TaMo5 (space group C2/m) | DFT (r2SCAN) | interband contribution to ε_2 at 3 eV 24 | interband contribution to ε_2 at 5 eV 20
SrMgAuGa2 (space group Imm2) | DFT (r2SCAN) | interband contribution to ε_2 at 3 eV 10 | interband contribution to ε_2 at 5 eV 4.5
La2RhCuAs2O2 (space group P-4m2) | DFT (r2SCAN) | interband contribution to ε_2 at 3 eV 7.4 | interband contribution to ε_2 at 5 eV 6.7
La2NiN3 (space group Immm) | DFT (r2SCAN) | interband contribution to ε_2 at 3 eV 5.2 | interband contribution to ε_2 at 5 eV 6.1
BaSrCa2Rh (space group P4/mmm) | DFT (r2SCAN) | interband contribution to ε_2 at 3 eV 5.9 | interband contribution to ε_2 at 5 eV 2.0
Ag4SF3 (space group P2/c) | DFT (r2SCAN) | interband contribution to ε_2 at 3 eV 2.6 | interband contribution to ε_2 at 5 eV 3.3
YNi2Sn2 (space group I4/mmm) | DFT (r2SCAN) | interband contribution to ε_2 at 3 eV 12 | interband contribution to ε_2 at 5 eV 11
SrMg3Al2 (space group C2/m) | DFT (r2SCAN) | interband contribution to ε_2 at 3 eV 11 | interband contribution to ε_2 at 5 eV 2.2